HSEsol gives the (11-20) surface of BiSb (R3m) (8.9 Å film) a surface electron affinity of 4.29 eV. optB88-vdW predicts that an atomically thin sheet of MoSTe (P-3m1) (5-layer-thick film) (remark: doubtful) has a surface electron affinity of 3.69 eV. BLYP gives ReAgO4(001) (I4_1/a) (film thickness 8.5 Å) a surface electron affinity of 5.05 eV. PBEsol gives In2Sc3N5(100) (C2/m) (film thickness 9.3 Å) a surface electron affinity of 3.56 eV. PBE+D3(BJ) gives the (110) surface of KF (Fm-3m) (11.3 Å film) a surface electron affinity of 0.90 eV. r2SCAN predicts that a sheet of Sb2Ge3O9 has an electron affinity of 1.99 eV. LDA predicts that an atomically thin sheet of 2H-PbI2 (1L) has a surface electron affinity of 4.14 eV. PBE+D3(BJ) predicts that Ge2N2O(010) (Cmc2_1) (film thickness 11.7 Å) has a surface electron affinity of 4.99 eV. PBE gives beta-Si3N4(0001) (film thickness 5.8 Å) a surface electron affinity of 3.85 eV. When Si3N4 (amorphous) is measured, the surface electron affinity is 2.1 eV. HSEsol predicts that an atomically thin sheet of 2H-WTe2 (1L) has a surface electron affinity of 3.50 eV. r2SCAN gives the (100) surface of Ag2HgSiTe4 (I-42m) (15.7 Å film) a surface electron affinity of 4.81 eV. LDA gives a sheet of PtZrSnSe6 (on the lattice of HfZrSnSe6) an electron affinity of 5.32 eV. rev-vdW-DF2 predicts that a sheet of SnGeSe2 (P21/m) (3 layers) (remark: doubtful) has a surface electron affinity of 3.73 eV. PBE gives cristobalite-like GeSe2(110) (I-42d) (film thickness 12.2 Å) a surface electron affinity of 4.47 eV. PBEsol gives an atomically thin sheet of Pt3Se4S2 an electron affinity of 4.42 eV. PBEsol gives SiO2(100) (Pna2_1) (film thickness 5.1 Å) a surface electron affinity of 2.75 eV. As measured, SiO2 (amorphous) has a surface electron affinity of 0.9 eV (300 K, approximate). RPBE gives zinc-blende GaAs(110) (film thickness 18.1 Å) a surface electron affinity of 3.90 eV. Experiment gives it a surface electron affinity of 4.07 eV (single crystal, (110) face, photoelectric threshold minus gap). LDA predicts that AlAgTe2(110) (I-42d) (film thickness 11.0 Å) has a surface electron affinity of 4.18 eV. HSE06 predicts that TiGeO4(010) (Cmmm) (film thickness 16.3 Å) has a surface electron affinity of 6.18 eV. rev-vdW-DF2 gives a sheet of GeSc2Se2Te2 (two layers, parallel, Se over Te) (remark: doubtful) an electron affinity of 5.36 eV. r2SCAN+D3(BJ) gives an atomically thin sheet of CdCl2 an electron affinity of 3.68 eV. optB88-vdW gives an atomically thin sheet of Mg2H2O3 (P-3m1) (1L) a surface electron affinity of 0.80 eV. PBEsol gives Al4GaAs5(100) (I-4) (film thickness 13.5 Å) a surface electron affinity of 4.39 eV. PBE predicts that the (11-20) surface of Cd2PI (P3m1) (4.3 Å film) has a surface electron affinity of 3.18 eV. PBE gives a (11-20) film of MgZnO2 (about 8 Å thick ({110} on the underlying cubic axes), with Hg for the outermost Zn) an electron affinity of 3.19 eV. LDA gives ZnMgTe2(11-20) (R3m) (film thickness 8.8 Å) a surface electron affinity of 3.74 eV. HSE06 gives the (010) surface of In3GaAs2Sb2 (Cm) (4.4 Å film) a surface electron affinity of 3.48 eV. HSEsol gives an atomically thin sheet of GaInSe2 (remark: doubtful) an electron affinity of 4.19 eV. PBEsol predicts that α-cristobalite GeO2(001) (film thickness 9.1 Å) has a surface electron affinity of 6.07 eV. PBEsol predicts that Ga4InSb5(11-20) (R3m) (film thickness 8.8 Å) has a surface electron affinity of 4.03 eV. LDA predicts that the (110) surface of zinc-blende BP (F-43m) (8.0 Å film) has a surface electron affinity of 5.35 eV. r2SCAN+D3(BJ) gives an atomically thin sheet of Bi2Te2S (two monolayers in the same orientation, tellurium above tellurium) an electron affinity of 4.45 eV.